Simulation summary

When SrZnSi (P63/mmc) (on the lattice of BaZnSi) is calculated with DFT (r2SCAN), the ρ_ab (phonon-limited, 300 K) is 74.04 uOhm cm, the c-axis ρ_e-ph at 300 K is 256.8 uOhm cm, the total EPC strength λ is 0.394 and the electron mean free path (EMFP) at 300 K is 5.265 nm.
We ran DFT (PBEsol) on Pd3S2 (R32) and found that its ρ_ab (phonon-limited, 300 K) is 29.02 uOhm cm, its c-axis ρ_e-ph at 300 K is 27.00 uOhm cm, its total EPC strength λ is 0.248 and its electron mean free path (EMFP) at 300 K is 8.523 nm.
When Ca4CuZn (P4/mmm) (on the lattice of Ca4AuZn) is calculated with DFT (PBEsol), the ρ_ab (phonon-limited, 300 K) is 22.16 uOhm cm, the c-axis ρ_e-ph at 300 K is 17.88 uOhm cm, the total EPC strength λ is 0.291 and the electron mean free path (EMFP) at 300 K is 8.156 nm.
When AuPd4In (P3m1) is calculated with DFT (r2SCAN), the ρ_ab (phonon-limited, 300 K) is 17.70 uOhm cm, the c-axis ρ_e-ph at 300 K is 26.31 uOhm cm, the total EPC strength λ is 0.343 and the electron mean free path (EMFP) at 300 K is 7.290 nm.
We ran DFT (r2SCAN) on Mo3IrRhAl3 (P3m1) and found that its ρ_ab (phonon-limited, 300 K) is 48.02 uOhm cm, its c-axis ρ_e-ph at 300 K is 86.97 uOhm cm, its total EPC strength λ is 0.518 and its electron mean free path (EMFP) at 300 K is 3.291 nm.
We ran DFT (r2SCAN) on PtPdAgGa (P4mm) (on the lattice of PtPdAgAl) and found that its ρ_ab (phonon-limited, 300 K) is 4.990 uOhm cm, its c-axis ρ_e-ph at 300 K is 3.793 uOhm cm, its total EPC strength λ is 0.186 and its electron mean free path (EMFP) at 300 K is 28.24 nm.